## KInSe2 (space group I4/mcm, tetragonal)
r2SCAN results
hydrogenic donor binding energy: 51.09 meV
effective Bohr radius of a hydrogenic donor: 15.8 Å
effective static dielectric constant seen by a point charge: 9.1